compound & symmetry & functional & result \\
\hline
HPbSeCl & C2/m & DFT (LDA) & calculated bandgap energy 1.58 eV \\
Ba$_2$AuZn$_4$Ge$_3$ & P$\bar{4}$m2, No. 115 & DFT (r2SCAN) & stiffness coefficient c$_{11}$ 98.5 GPa; stiffness coefficient c$_{13}$ 49.6 GPa; stiffness coefficient c$_{33}$ 90.1 GPa; stiffness coefficient c$_{66}$ 25.5 GPa \\